First-principles data

SevenNet-0 (machine-learned potential) run on tetragonal BaHfFe2Si2 (space group P4mm) finished: unit cell volume = 120.5 Å³, number of atoms in the cell = 6, volume per atom = 20.09 Å³
GGA-PBE run on orthorhombic W2MoSi6 (space group C222) finished: unit cell volume = 244.7 Å³, number of formula units Z = 2
r2SCAN+rVV10 run on rhombohedral KTl(CO3)2 (space group R-3) finished: unit cell volume (hexagonal axes, Z = 3) = 408.0 Å³
HSE run on monoclinic LaYbH2O4 (space group Pm) finished: unit cell volume = 93.94 Å³, number of formula units Z = 1